compound & symmetry & case & theory & cubic anharmonicity of the forces at classical thermal amplitudes as a percentage of the harmonic term & percentage contribution of four-phonon processes to the scattering of heat-carrying phonons & coherence contribution to lattice thermal conductivity in percent \\
\hline
MgMn$_2$O$_4$ & I4$_1$/a, tetragonal & at T = 600 K & r2SCAN+U & 21 & 6 & 10 \\
epsilon-Mn$_4$N & - & at T = 300 K & DFT (r2SCAN) & 16 & 16 & 0.00 \\
BaYInO4 & P21/c & at 300 K & DFT (r2SCAN) & 17 & 6 & 15 \\
hexagonal Fe$_3$Sn & - & at T = 300 K & DFT (r2SCAN) & 18 & 6 & 13 \\